Simulation summary

- monoclinic Bi2Ge3S6 in C2/m, No. 12, free carriers (electrons): r2SCAN + spin-orbit coupling (remark: The undoped crystal's own electrons and holes change the coefficient by 10 μV/K or more up to 10¹⁸ per cm³ at 300 K, up to 10¹⁹ at 600 K and up to 10²⁰ at 900 K, and the second set's often at heavier doping and lower temperature too. Those values hang on the gap, and on giving electrons and holes the same relaxation time. r2SCAN usually makes a gap too narrow. HSE06 gives these bands a gap of 0.38 eV) Seebeck coefficient at 900 K and a carrier concentration of 1e+18 cm⁻³ -60 μV K⁻¹, Seebeck coefficient at 900 K and a carrier concentration of 1e+19 cm⁻³ -90 μV K⁻¹, Seebeck coefficient at 900 K and a carrier concentration of 1e+20 cm⁻³ -153 μV K⁻¹, Seebeck coefficient at 900 K and a carrier concentration of 1e+21 cm⁻³ -91 μV K⁻¹
- orthorhombic Cd2MgS3 in Cmc21, No. 36, valence-band holes: HSE06 + spin-orbit coupling Seebeck coefficient at 900 K and a carrier concentration of 1e+18 cm⁻³ 761 μV K⁻¹, Seebeck coefficient at 900 K and a carrier concentration of 1e+19 cm⁻³ 563 μV K⁻¹, Seebeck coefficient at 900 K and a carrier concentration of 1e+20 cm⁻³ 366 μV K⁻¹, Seebeck coefficient at 900 K and a carrier concentration of 1e+21 cm⁻³ 179 μV K⁻¹
- rhombohedral AuPSi in R3m, No. 160, free carriers (electrons): r2SCAN + spin-orbit coupling (remark: The undoped crystal's own electrons and holes change the coefficient by 10 μV/K or more up to 10¹⁸ per cm³ at 900 K, and the second set's often at heavier doping and lower temperature too. Those values hang on the gap, and on giving electrons and holes the same relaxation time. r2SCAN usually makes a gap too narrow. HSE06 gives these bands a gap of 1.34 eV) Seebeck coefficient at 900 K and a carrier concentration of 1e+18 cm⁻³ -492 μV K⁻¹, Seebeck coefficient at 900 K and a carrier concentration of 1e+19 cm⁻³ -362 μV K⁻¹, Seebeck coefficient at 900 K and a carrier concentration of 1e+20 cm⁻³ -184 μV K⁻¹
- rhombohedral LuS2Tl in R-3m, No. 166, valence-band holes: r2SCAN + spin-orbit coupling Seebeck coefficient at 900 K and a carrier concentration of 1e+18 cm⁻³ 532 μV K⁻¹, Seebeck coefficient at 900 K and a carrier concentration of 1e+19 cm⁻³ 337 μV K⁻¹, Seebeck coefficient at 900 K and a carrier concentration of 1e+20 cm⁻³ 158 μV K⁻¹
- monoclinic Bi2O2Se3Sr2 in C2/m, No. 12, free carriers (electrons): HSE06 + spin-orbit coupling Seebeck coefficient at 900 K and a carrier concentration of 1e+18 cm⁻³ -660 μV K⁻¹, Seebeck coefficient at 900 K and a carrier concentration of 1e+19 cm⁻³ -468 μV K⁻¹, Seebeck coefficient at 900 K and a carrier concentration of 1e+20 cm⁻³ -271 μV K⁻¹, Seebeck coefficient at 900 K and a carrier concentration of 1e+21 cm⁻³ -95 μV K⁻¹
- orthorhombic BaH4Mg in Cmcm, No. 63, valence-band holes: r2SCAN + spin-orbit coupling Seebeck coefficient at 900 K and a carrier concentration of 1e+18 cm⁻³ 576 μV K⁻¹, Seebeck coefficient at 900 K and a carrier concentration of 1e+19 cm⁻³ 379 μV K⁻¹, Seebeck coefficient at 900 K and a carrier concentration of 1e+20 cm⁻³ 193 μV K⁻¹, Seebeck coefficient at 900 K and a carrier concentration of 1e+21 cm⁻³ 69 μV K⁻¹
- tetragonal AsMg3N in P4/mbm, No. 127, valence-band holes: HSE06 + spin-orbit coupling Seebeck coefficient at 900 K and a carrier concentration of 1e+18 cm⁻³ 633 μV K⁻¹, Seebeck coefficient at 900 K and a carrier concentration of 1e+19 cm⁻³ 436 μV K⁻¹, Seebeck coefficient at 900 K and a carrier concentration of 1e+20 cm⁻³ 251 μV K⁻¹, Seebeck coefficient at 900 K and a carrier concentration of 1e+21 cm⁻³ 127 μV K⁻¹
- orthorhombic O10Sn3Ti2 in Cmm2, No. 35, free carriers (electrons): r2SCAN + spin-orbit coupling Seebeck coefficient at 900 K and a carrier concentration of 1e+18 cm⁻³ -684 μV K⁻¹, Seebeck coefficient at 900 K and a carrier concentration of 1e+19 cm⁻³ -486 μV K⁻¹, Seebeck coefficient at 900 K and a carrier concentration of 1e+20 cm⁻³ -290 μV K⁻¹, Seebeck coefficient at 900 K and a carrier concentration of 1e+21 cm⁻³ -118 μV K⁻¹
- Ag2CuPS4 in I-4, holes: r2SCAN + spin-orbit coupling Seebeck coefficient at 900 K and a carrier concentration of 1e+18 cm⁻³ 822 μV K⁻¹, Seebeck coefficient at 900 K and a carrier concentration of 1e+19 cm⁻³ 625 μV K⁻¹, Seebeck coefficient at 900 K and a carrier concentration of 1e+20 cm⁻³ 427 μV K⁻¹, Seebeck coefficient at 900 K and a carrier concentration of 1e+21 cm⁻³ 232 μV K⁻¹
- W2MoSe4S2 in P3m1, electrons: HSE06 + spin-orbit coupling Seebeck coefficient at 900 K and a carrier concentration of 1e+18 cm⁻³ -477 μV K⁻¹, Seebeck coefficient at 900 K and a carrier concentration of 1e+19 cm⁻³ -354 μV K⁻¹, Seebeck coefficient at 900 K and a carrier concentration of 1e+20 cm⁻³ -163 μV K⁻¹, Seebeck coefficient at 900 K and a carrier concentration of 1e+21 cm⁻³ -76 μV K⁻¹
- monoclinic LaNb3O9 in P21/m, No. 11, valence-band holes: HSE06 + spin-orbit coupling (remark: The holes are so heavy that they may hop rather than move in bands, which the calculation assumes) Seebeck coefficient at 900 K and a carrier concentration of 1e+18 cm⁻³ 882 μV K⁻¹, Seebeck coefficient at 900 K and a carrier concentration of 1e+19 cm⁻³ 684 μV K⁻¹, Seebeck coefficient at 900 K and a carrier concentration of 1e+20 cm⁻³ 486 μV K⁻¹, Seebeck coefficient at 900 K and a carrier concentration of 1e+21 cm⁻³ 288 μV K⁻¹
- tetragonal F2Na2O8SiU2 in I41/amd, No. 141, free carriers (electrons): HSE06 + spin-orbit coupling (remark: The electrons are so heavy that they may hop rather than move in bands, which the calculation assumes) Seebeck coefficient at 900 K and a carrier concentration of 1e+18 cm⁻³ -855 μV K⁻¹, Seebeck coefficient at 900 K and a carrier concentration of 1e+19 cm⁻³ -657 μV K⁻¹, Seebeck coefficient at 900 K and a carrier concentration of 1e+20 cm⁻³ -458 μV K⁻¹, Seebeck coefficient at 900 K and a carrier concentration of 1e+21 cm⁻³ -257 μV K⁻¹
- trigonal FRhSe in P3m1, No. 156, free carriers (electrons): HSE06 + spin-orbit coupling Seebeck coefficient at 900 K and a carrier concentration of 1e+18 cm⁻³ -677 μV K⁻¹, Seebeck coefficient at 900 K and a carrier concentration of 1e+19 cm⁻³ -479 μV K⁻¹, Seebeck coefficient at 900 K and a carrier concentration of 1e+20 cm⁻³ -290 μV K⁻¹, Seebeck coefficient at 900 K and a carrier concentration of 1e+21 cm⁻³ -148 μV K⁻¹
- orthorhombic InK2NaP2 in Ibam, No. 72, valence-band holes: HSE06 + spin-orbit coupling Seebeck coefficient at 900 K and a carrier concentration of 1e+18 cm⁻³ 756 μV K⁻¹, Seebeck coefficient at 900 K and a carrier concentration of 1e+19 cm⁻³ 558 μV K⁻¹, Seebeck coefficient at 900 K and a carrier concentration of 1e+20 cm⁻³ 361 μV K⁻¹, Seebeck coefficient at 900 K and a carrier concentration of 1e+21 cm⁻³ 175 μV K⁻¹
- YRhTeO6 in P-31c, holes: HSE06 + spin-orbit coupling (remark: The holes are so heavy that they may hop rather than move in bands, which the calculation assumes) Seebeck coefficient at 900 K and a carrier concentration of 1e+18 cm⁻³ 881 μV K⁻¹, Seebeck coefficient at 900 K and a carrier concentration of 1e+19 cm⁻³ 682 μV K⁻¹, Seebeck coefficient at 900 K and a carrier concentration of 1e+20 cm⁻³ 484 μV K⁻¹, Seebeck coefficient at 900 K and a carrier concentration of 1e+21 cm⁻³ 285 μV K⁻¹
- monoclinic AlCa3N3 in P21/c, No. 14, valence-band holes: r2SCAN + spin-orbit coupling (remark: The holes are so heavy that they may hop rather than move in bands, which the calculation assumes) Seebeck coefficient at 900 K and a carrier concentration of 1e+18 cm⁻³ 843 μV K⁻¹, Seebeck coefficient at 900 K and a carrier concentration of 1e+19 cm⁻³ 645 μV K⁻¹, Seebeck coefficient at 900 K and a carrier concentration of 1e+20 cm⁻³ 446 μV K⁻¹, Seebeck coefficient at 900 K and a carrier concentration of 1e+21 cm⁻³ 249 μV K⁻¹
- HgCd2Se3 in Cc, holes: r2SCAN + spin-orbit coupling (remark: The undoped crystal's own electrons and holes change the coefficient by 10 μV/K or more up to 10¹⁸ per cm³ at 600 K and up to 10¹⁹ at 900 K, and the second set's often at heavier doping and lower temperature too. Those values, of which some even have their sign reversed, hang on the gap, and on giving electrons and holes the same relaxation time. r2SCAN usually makes a gap too narrow. HSE06 gives these bands a gap of 0.81 eV) Seebeck coefficient at 900 K and a carrier concentration of 1e+18 cm⁻³ -134 μV K⁻¹, Seebeck coefficient at 900 K and a carrier concentration of 1e+19 cm⁻³ 287 μV K⁻¹, Seebeck coefficient at 900 K and a carrier concentration of 1e+20 cm⁻³ 282 μV K⁻¹, Seebeck coefficient at 900 K and a carrier concentration of 1e+21 cm⁻³ 127 μV K⁻¹
- SrAl4O7 in C2/c, holes: HSE06 + spin-orbit coupling Seebeck coefficient at 900 K and a carrier concentration of 1e+18 cm⁻³ 732 μV K⁻¹, Seebeck coefficient at 900 K and a carrier concentration of 1e+19 cm⁻³ 533 μV K⁻¹, Seebeck coefficient at 900 K and a carrier concentration of 1e+20 cm⁻³ 334 μV K⁻¹, Seebeck coefficient at 900 K and a carrier concentration of 1e+21 cm⁻³ 123 μV K⁻¹
- rhombohedral O12P3TaTi in R3c, No. 161, free carriers (electrons): HSE06 + spin-orbit coupling (remark: The electrons are so heavy that they may hop rather than move in bands, which the calculation assumes) Seebeck coefficient at 900 K and a carrier concentration of 1e+18 cm⁻³ -828 μV K⁻¹, Seebeck coefficient at 900 K and a carrier concentration of 1e+19 cm⁻³ -630 μV K⁻¹, Seebeck coefficient at 900 K and a carrier concentration of 1e+20 cm⁻³ -431 μV K⁻¹, Seebeck coefficient at 900 K and a carrier concentration of 1e+21 cm⁻³ -231 μV K⁻¹
- cubic silver(I) hexafluoroantimonate in Ia-3, No. 206, valence-band holes: HSE06 + spin-orbit coupling (remark: The holes are so heavy that they may hop rather than move in bands, which the calculation assumes) Seebeck coefficient at 900 K and a carrier concentration of 1e+18 cm⁻³ 854 μV K⁻¹, Seebeck coefficient at 900 K and a carrier concentration of 1e+19 cm⁻³ 655 μV K⁻¹, Seebeck coefficient at 900 K and a carrier concentration of 1e+20 cm⁻³ 457 μV K⁻¹, Seebeck coefficient at 900 K and a carrier concentration of 1e+21 cm⁻³ 257 μV K⁻¹
- orthorhombic AgNb3O8 in Ibam, No. 72, free carriers (electrons): r2SCAN + spin-orbit coupling Seebeck coefficient at 900 K and a carrier concentration of 1e+18 cm⁻³ -727 μV K⁻¹, Seebeck coefficient at 900 K and a carrier concentration of 1e+19 cm⁻³ -529 μV K⁻¹, Seebeck coefficient at 900 K and a carrier concentration of 1e+20 cm⁻³ -331 μV K⁻¹, Seebeck coefficient at 900 K and a carrier concentration of 1e+21 cm⁻³ -140 μV K⁻¹
- monoclinic Ag2O7P2Pd in C2/c, No. 15, free carriers (electrons): HSE06 + spin-orbit coupling Seebeck coefficient at 900 K and a carrier concentration of 1e+18 cm⁻³ -743 μV K⁻¹, Seebeck coefficient at 900 K and a carrier concentration of 1e+19 cm⁻³ -545 μV K⁻¹, Seebeck coefficient at 900 K and a carrier concentration of 1e+20 cm⁻³ -346 μV K⁻¹, Seebeck coefficient at 900 K and a carrier concentration of 1e+21 cm⁻³ -146 μV K⁻¹
- half-Heusler HoPtSb, free carriers (electrons): r2SCAN + spin-orbit coupling (remark: The undoped crystal's own electrons and holes change the coefficient by 10 μV/K or more up to 10¹⁸ per cm³ at 600 K and up to 10¹⁹ at 900 K, and the second set's often at heavier doping and lower temperature too. Those values hang on the gap, and on giving electrons and holes the same relaxation time. In the DFT code and without spin-orbit coupling, HSE06 gives these bands a gap of 0.74 eV) Seebeck coefficient at 900 K and a carrier concentration of 1e+18 cm⁻³ -3 μV K⁻¹, Seebeck coefficient at 900 K and a carrier concentration of 1e+19 cm⁻³ -174 μV K⁻¹, Seebeck coefficient at 900 K and a carrier concentration of 1e+20 cm⁻³ -286 μV K⁻¹, Seebeck coefficient at 900 K and a carrier concentration of 1e+21 cm⁻³ -165 μV K⁻¹
- hexagonal Br2H12Sr7 in P-6, No. 174, free carriers (electrons): r2SCAN + spin-orbit coupling Seebeck coefficient at 900 K and a carrier concentration of 1e+18 cm⁻³ -808 μV K⁻¹, Seebeck coefficient at 900 K and a carrier concentration of 1e+19 cm⁻³ -610 μV K⁻¹, Seebeck coefficient at 900 K and a carrier concentration of 1e+20 cm⁻³ -412 μV K⁻¹, Seebeck coefficient at 900 K and a carrier concentration of 1e+21 cm⁻³ -216 μV K⁻¹
- rhombohedral AlH6Pr in R-3m, No. 166, free carriers (electrons): r2SCAN + spin-orbit coupling Seebeck coefficient at 900 K and a carrier concentration of 1e+18 cm⁻³ -654 μV K⁻¹, Seebeck coefficient at 900 K and a carrier concentration of 1e+19 cm⁻³ -458 μV K⁻¹, Seebeck coefficient at 900 K and a carrier concentration of 1e+20 cm⁻³ -273 μV K⁻¹, Seebeck coefficient at 900 K and a carrier concentration of 1e+21 cm⁻³ -122 μV K⁻¹
- rock-salt scandium(III) nitride, free carriers (electrons): HSE06 + spin-orbit coupling Seebeck coefficient at 900 K and a carrier concentration of 1e+18 cm⁻³ -530 μV K⁻¹, Seebeck coefficient at 900 K and a carrier concentration of 1e+19 cm⁻³ -400 μV K⁻¹, Seebeck coefficient at 900 K and a carrier concentration of 1e+20 cm⁻³ -211 μV K⁻¹, Seebeck coefficient at 900 K and a carrier concentration of 1e+21 cm⁻³ -70 μV K⁻¹
- rhombohedral Ca2O8P2Sr in R-3m, No. 166, free carriers (electrons): r2SCAN + spin-orbit coupling Seebeck coefficient at 900 K and a carrier concentration of 1e+18 cm⁻³ -751 μV K⁻¹, Seebeck coefficient at 900 K and a carrier concentration of 1e+19 cm⁻³ -553 μV K⁻¹, Seebeck coefficient at 900 K and a carrier concentration of 1e+20 cm⁻³ -356 μV K⁻¹, Seebeck coefficient at 900 K and a carrier concentration of 1e+21 cm⁻³ -168 μV K⁻¹
- rhombohedral magnesium hexafluorostannate in R-3, No. 148, free carriers (electrons): HSE06 + spin-orbit coupling Seebeck coefficient at 900 K and a carrier concentration of 1e+18 cm⁻³ -582 μV K⁻¹, Seebeck coefficient at 900 K and a carrier concentration of 1e+19 cm⁻³ -384 μV K⁻¹, Seebeck coefficient at 900 K and a carrier concentration of 1e+20 cm⁻³ -196 μV K⁻¹, Seebeck coefficient at 900 K and a carrier concentration of 1e+21 cm⁻³ -60 μV K⁻¹
- cubic GaLiO8Rh4 in F-43m, No. 216, free carriers (electrons): HSE06 + spin-orbit coupling Seebeck coefficient at 900 K and a carrier concentration of 1e+18 cm⁻³ -660 μV K⁻¹, Seebeck coefficient at 900 K and a carrier concentration of 1e+19 cm⁻³ -462 μV K⁻¹, Seebeck coefficient at 900 K and a carrier concentration of 1e+20 cm⁻³ -268 μV K⁻¹, Seebeck coefficient at 900 K and a carrier concentration of 1e+21 cm⁻³ -104 μV K⁻¹
- orthorhombic H4MgRb2 in Pnma, No. 62, valence-band holes: r2SCAN + spin-orbit coupling Seebeck coefficient at 900 K and a carrier concentration of 1e+18 cm⁻³ 776 μV K⁻¹, Seebeck coefficient at 900 K and a carrier concentration of 1e+19 cm⁻³ 577 μV K⁻¹, Seebeck coefficient at 900 K and a carrier concentration of 1e+20 cm⁻³ 379 μV K⁻¹, Seebeck coefficient at 900 K and a carrier concentration of 1e+21 cm⁻³ 183 μV K⁻¹
- cubic thorium hexaboride in Pm-3m, No. 221, valence-band holes: r2SCAN + spin-orbit coupling (remark: The undoped crystal's own electrons and holes change the coefficient by 10 μV/K or more up to 10²¹ per cm³ at 300 K, up to 10²¹ at 600 K and up to 10²¹ at 900 K, and the second set's often at heavier doping and lower temperature too. Those values, of which some even have their sign reversed, hang on the overlap, and on giving electrons and holes the same relaxation time. r2SCAN can close a real gap) Seebeck coefficient at 900 K and a carrier concentration of 1e+18 cm⁻³ -3 μV K⁻¹, Seebeck coefficient at 900 K and a carrier concentration of 1e+19 cm⁻³ -3 μV K⁻¹, Seebeck coefficient at 900 K and a carrier concentration of 1e+20 cm⁻³ -3 μV K⁻¹, Seebeck coefficient at 900 K and a carrier concentration of 1e+21 cm⁻³ -4 μV K⁻¹
- monoclinic ordered CuGaSe0.5S1.5 in C2, No. 5, valence-band holes: r2SCAN + spin-orbit coupling (remark: The undoped crystal's own electrons and holes change the coefficient by 10 μV/K or more up to 10¹⁸ per cm³ at 900 K, and the second set's often at heavier doping and lower temperature too. Those values hang on the gap, and on giving electrons and holes the same relaxation time. r2SCAN usually makes a gap too narrow. HSE06 gives these bands a gap of 1.93 eV) Seebeck coefficient at 900 K and a carrier concentration of 1e+18 cm⁻³ 711 μV K⁻¹, Seebeck coefficient at 900 K and a carrier concentration of 1e+19 cm⁻³ 540 μV K⁻¹, Seebeck coefficient at 900 K and a carrier concentration of 1e+20 cm⁻³ 347 μV K⁻¹, Seebeck coefficient at 900 K and a carrier concentration of 1e+21 cm⁻³ 176 μV K⁻¹